Simulation summary

formula & symmetry & system & method & remark & result \\
\hline
RbGd$_2$CuTe$_4$ & #63 & - & r2SCAN+rVV10 & - & heat of formation -1.35 eV/atom \\
YCrMnSi$_2$ & #119 & - & DFT (r2SCAN) & - & R(450 nm) 50 %; R(550 nm) 49 %; R(633 nm) 50 %; R(650 nm) 50 % \\
BaPd$_3$Ga$_2$ & #191 & - & BEEF-vdW & - & lowest zone-center optical phonon frequency (negative if imaginary) 39.71 cm-1 \\
hexagonal perovskite Ba$_3$TmRu$_2$O$_9$ & - & - & r2SCAN and HSE06 & - & ω$_{LO}$,max 730 cm-1 \\
LaPtGe2Sn & I4mm & - & PET-OMat-S (machine-learned potential) & - & atomic volume 22.5 Å³/atom \\
BiOI on SnSe2 & - & - & r2SCAN+rVV10 & - & E$_{bind}$ 11.7 meV/Å^2; separation between the two sheets 3.64 Å; interfacial dipole shift -0.0658 eV \\
Ge$_{12}$Si$_{17}$P$_3$ & #1 & - & DFT (r2SCAN) & - & DOS at the Fermi level 0.18 per eV per atom \\
BaCe(PO$_4$)$_2$ & #15 & - & DFT (r2SCAN) & - & main component V$_{zz}$ of the EFG tensor at P -0.67 ×10²¹ V/m²; asymmetry parameter of the electric field gradient at P 0.81 \\
Ag$_5$Zn$_2$Al$_2$ & #2 & - & DFT (r2SCAN) & - & stiffness coefficient c$_{44}$ 41.1 GPa; stiffness coefficient c$_{55}$ 25.5 GPa; stiffness coefficient c$_{66}$ 28.8 GPa; stiffness coefficient c$_{14}$ 6.9 GPa; stiffness coefficient c$_{16}$ -11.2 GPa \\
CaLaSb$_4$ & #65 & - & r2SCAN+rVV10 & - & stiffness coefficient c$_{44}$ 18.2 GPa; stiffness coefficient c$_{55}$ 15.8 GPa; stiffness coefficient c$_{66}$ 19.0 GPa \\
MgCu$_4$Sb$_2$ & #136 & - & DFT (r2SCAN) & - & CIELAB lightness 81; color coordinate a* -3; CIELAB b* 5; CIELAB chroma C* 6 \\
Cu$_6$TaNbSe$_8$ & #216 & V$_{\mathrm{Ta}}$ center & DD-RSH-CAM & further charges may be stable & (0/−1) thermodynamic transition level above the valence band edge 1.61 eV; (0/−1) thermodynamic transition level below the conduction band edge 1.13 eV; (−1/−2) thermodynamic transition level above the valence band edge 2.10 eV; (−1/−2) thermodynamic transition level below the conduction band edge 0.63 eV \\